Calculations on ZrScAg8 (space group P4/m) with OFR2 yield an electronic density of states near the Fermi level (within about 0.2 eV) of 0.235 states/eV per atom.

Calculations on Pr$_{2}$Co$_{15}$Al$_{2}$ (space group R$\bar{3}$m) with DFT (r2SCAN) yield a N_5d(E$_{F}$) of Pr in states/(eV·Pr atom) of 0.42, a N_3d(E$_{F}$) of Co in states/(eV·Co atom) of 0.65 and a N_3p(E$_{F}$) of Al in states/(eV·Al atom) of 0.27.

Calculations on TmWO$_{3}$(PO$_{4}$) (space group P$\bar{1}$) with r2SCAN+rVV10 yield a theoretical density of 6.68 g/cm^3 and an energy relative to competing phases of 74 meV/atom.

Calculations on GaRhO$_{3}$ (space group R$\bar{3}$) with DFT (r2SCAN) yield a wavenumber of the most intense infrared band of 530 cm⁻¹, a highest infrared intensity among the vibrational modes of 1604 km/mol, a sum of infrared (IR) band intensities of 3431 km/mol and a maximum polar LO phonon wavenumber of 673 cm⁻¹.

With r2SCAN+rVV10 and r2SCAN, we obtain for Pb$_{3}$O$_{2}$Br$_{2}$ (space group Pnma) an electron–LO-phonon coupling constant α$_{e}$ of 2.61, an electron polaron binding energy of 72 meV, an e⁻ polaron eff. mass of 0.97 m_e and a mean polar LO phonon energy of 26 meV.

With DFT (r2SCAN), we obtain for AuTa$_{3}$O$_{8}$ (space group P2$_{1}$/c) a K$_{0}$ of 98 GPa.

Calculations on Sr$_{2}$LuFeO$_{6}$ (space group Fm$\bar{3}$m) with r2SCAN+U yield a computed smallest direct band-gap energy E$_{g}$,dir of 1.52 eV.

With DFT (r2SCAN), we obtain for Ni$_{2}$Al$_{2}$Si (space group Pmmn) an imaginary dielectric function ε$_{2}$ (interband only) at 3 eV of 14 and an imaginary dielectric function ε$_{2}$ (interband only) at 5 eV of 9.4.

With DFT (r2SCAN), we obtain for MnNb$_{4}$Te$_{4}$ (space group P4/m) a theoretical density of 5.50 g/cm^3, an energy relative to competing phases of -15 meV/atom, a cohesive energy of 4.72 eV atom⁻¹ and an electronic density of states at the Fermi level N(E$_{F}$) of 0.24 per eV per atom.

With DFT (r2SCAN), we obtain for MgMnB$_{4}$ (space group Pbam) a main component V$_{zz}$ of the EFG tensor at Mg of -0.49 ×10²¹ V/m², an asymmetry parameter of the electric field gradient at Mg of 0.38, an absolute value of the nuclear quadrupole coupling constant of magnesium of 2.35 MHz, a highest Mg NQR frequency of 0.687 MHz, a main component V$_{zz}$ of the EFG tensor at Mn of 4.20 ×10²¹ V/m² and an asymmetry parameter of the electric field gradient at Mn of 0.36.

With DFT (r2SCAN), we obtain for Zr$_{3}$AuAl$_{3}$ (space group Cmcm) a C44 of 78.1 GPa, a C55 of 100 GPa and a C66 of 75.0 GPa.

Calculations on NiGaO$_{3}$ (space group P$\bar{1}$) with r2SCAN+U yield an O a-axis RMS displacement at 298 K of 0.065 Å, a √⟨u_b²⟩ of O at 298 K of 0.064 Å and an rms displacement of O along c at 298 K of 0.067 Å.

Calculations on Cs3Ge2Br3Cl4 (space group Imm2) with r2SCAN+rVV10 yield an enthalpy of formation of -1.56 eV atom⁻¹.

Calculations on the neutral Au vacancy in Sc$_{4}$AuSeS$_{2}$ (space group P2/m) (32-atom supercell) with DFT (PBEsol) yield an electronic density of states near the Fermi level (within about 0.4 eV) of 0.589 states/eV per atom.

Calculations on Pd$_{5}$Zn$_{3}$ (space group Cmmm) (+3% biaxial strain parallel to (010)) with PET-MAD-S 1.6 (machine-learned potential) yield an energy difference ΔE with respect to the unstrained lattice of 12.72 meV/atom and a half-trace of the in-plane stress tensor (compression negative) of 4.423 GPa.

With r2SCAN with HSE06 band edges, we obtain for Sn on Zn's site in BeZnSn2As4 (space group I-4) (in the growth that favours it most) (remark: further charges may be stable) a formation energy ΔE$_{f}$ with the Fermi level at the center of the bandgap of 0.86 eV.

Calculations on Tl$_{2}$NbI$_{4}$Br$_{2}$ (space group C2/m) with r2SCAN+rVV10 yield an E above hull of 5 meV/atom, a cohesive energy of 3.03 eV atom⁻¹, a theoretical density of 6.10 g/cm^3 and a DFT+SOC formation energy of -0.733 eV atom⁻¹.

Calculations on O vacancy in CsOH·2H2O (space group Pca21) (site 4a at 0.2 0.19 0.69, in the growth that favours it most) with r2SCAN with HSE06 band edges (remark: further charges may be stable) yield a formation energy ΔE$_{f}$ with the Fermi level at the center of the bandgap of 0.94 eV.

Calculations on Pb$_{2}$CdSnTe$_{4}$ (space group R3m) (+2% strain applied along the [0001] axis) with DFT (r2SCAN) yield a cell parameter a of 4.497 Å, a lattice parameter c of 44.93 Å, a theoretical density of 7.319 g/cm^3, a ⟨d$_{NN}$⟩ of 3.123 Å, a d$_{min}$(Pb–first shell) of 3.181 Å and a longest Pb–neighbour distance in the first coordination sphere of 3.356 Å.

Calculations on the BaNi$_{9}$P$_{5}$(0001) surface (space group P6$_{3}$/mmc) (terminated by a half-occupied layer of Ba, with P beneath) with DFT (r2SCAN) yield an outward displacement of the outermost Ba atoms relative to the slab centre of -0.04 Å.

With r2SCAN+SOC, we obtain for orthorhombic distrontium germanide (space group Pnma) (remark: The undoped crystal's own electrons and holes change the coefficient by 10 μV/K or more up to 10¹⁸ per cm³ at 600 K and up to 10¹⁹ at 900 K, and the second set's often at heavier doping and lower temperature too. Those values, of which some even have their sign reversed, hang on the gap, and on giving electrons and holes the same relaxation time. r2SCAN usually makes a gap too narrow) a thermopower S (undoped, T = 600 K) of -295 uV/K and a thermopower S (undoped, T = 900 K) of -266 uV/K.

With r2SCAN+rVV10, we obtain for BiSb$_{3}$Te$_{6}$ (space group Cm) (at 300 kelvin) a median free path ℓ of the phonons that carry heat of 25 nm, a median group speed of heat-conducting phonon modes of 1.4 km s⁻¹ and a median phonon scattering time for heat-carrying modes of 17 ps.

Calculations on TiNbZn2 (space group P4/mmm) with DFT (PBEsol) yield a K$_{0}$ of 142 GPa.

Calculations on Ca$_{3}$Cu$_{2}$Zn$_{2}$As$_{4}$ (space group P$\bar{3}$m1) with r2SCAN+SOC (remark: The undoped crystal's own electrons and holes change the coefficient by 10 μV/K or more up to 10¹⁸ per cm³ at 300 K, up to 10¹⁹ at 600 K and up to 10²⁰ at 900 K, and the second set's often at heavier doping and lower temperature too. Those values hang on the gap, and on giving electrons and holes the same relaxation time. r2SCAN usually makes a gap too narrow. HSE06 gives these bands a gap of 0.61 eV) yield an undoped conductivity σ along lattice vector a divided by scattering time τ at 300 K of 0.085 ×10¹⁸ per Ω m s, an undoped conductivity σ along lattice vector a divided by scattering time τ at 600 K of 1.3 ×10¹⁸ per Ω m s, an undoped conductivity σ along lattice vector a divided by scattering time τ at 900 K of 4.3 ×10¹⁸ per Ω m s, an intrinsic σ/τ along c at 300 K of 0.0044 ×10¹⁸ per Ω m s, an intrinsic σ/τ along c at 600 K of 0.11 ×10¹⁸ per Ω m s and an intrinsic σ/τ along c at 900 K of 0.39 ×10¹⁸ per Ω m s.

With DFT (r2SCAN), we obtain for Ba$_{2}$CdTeO$_{6}$ (space group R$\bar{3}$) an in-plane (ab) hole effective mass of 2.8 m_e and a hole effective mass along [001] of 2.6 m_e.

With r2SCAN+rVV10, we obtain for Fm-3m CoSi2(110) on Cmcm Ta3N5(001) (remark: this method failed a lab check: work of separation) a work per unit area to separate the interface into two free surfaces of 1.96 J/m^2.

Calculations on ReCu$_{2}$Zn (space group P4/mmm) with DFT (PBEsol) yield a C33 of 220.2 GPa, a C44 of 108.9 GPa, a maximum zone-centre phonon frequency ω$_{max}$ of the modelled cell of 233.6 cm⁻¹, a VRH Poisson's ratio of 0.364, an isotropic aggregate V$_{P}$ of 4.707 km s⁻¹ and a polycrystalline shear wave velocity of 2.174 km s⁻¹.

Calculations on Cr at the Cu position in SrCuSeF (space group P4/nmm) with r2SCAN with HSE06 band edges yield an E$_{ZPL}$ (electron capture, initial charge +1) of 1.67 eV, a lattice relaxation energy for electron capture by the +1 charge state of 0.30 eV, a mean phonon energy ħω for electron capture at q = +1 of 23 meV, a lower-bound estimate of the Huang–Rhys parameter S for electron trapping in charge state +1 of 13.2, a classical NMP barrier (e⁻ capture, initial charge state +1) of 1.56 eV and a photoluminescence peak energy for radiative recombination of a conduction-band electron with the defect in charge state +1 of 1.37 eV.

Calculations on Sr$_{2}$BiRuO$_{6}$ (space group P2$_{1}$/c) (at 300 kelvin) with DFT (r2SCAN) yield a lattice contribution to the thermal conductivity of 1.4 W/m-K, a lattice thermal conductivity without isotope scattering of 1.4 W/m-K, a κ$_{ph}$ with boundary scattering for 100 nm grains of 1.3 W/m-K, a lattice thermal diffusivity of 0.57 mm²/s, a C$_{V}$/V of 2.47 MJ/(m³ K) and a mode-heat-capacity-weighted average anharmonic linewidth as a percentage of frequency of 6.5.

Calculations on CaAtBr (space group C2/m) with r2SCAN+rVV10 yield an in-plane electron effective mass of 0.69 m_e, an electron density-of-states effective mass of 1.8 m_e, an electron effective density of states (Nc) at 300 K of 5.8e+19 cm⁻³, an energy separation between the two lowest conduction bands of 0.00 eV, a m$_{h}$* of 1.1 m_e and an effective hole mass in the layer plane of 0.79 m_e.

With r2SCAN+rVV10, we obtain for CsAg$_{3}$ZrTe$_{4}$ (space group P2$_{1}$/m) a number of electrons in occupied 5s states per Te atom of 1.8, a barycentre of the filled part of the Te 5s band referenced to the valence band edge E$_{v}$ of -10.92 eV, a number of electrons in occupied 5p states per Te atom of 4.6 and a barycentre of the filled part of the Te 5p band referenced to the valence band edge E$_{v}$ of -2.27 eV.

Calculations on MoB$_{2}$ (10$\bar{1}$1)/ZrSiSe (001) with r2SCAN+rVV10 yield a work per unit area to separate the interface into two free surfaces of 1.71 J/m^2, a minimum distance across the interface d$_{min}$ of 2.09 Å and a contact potential V$_{c}$ of -0.49 eV.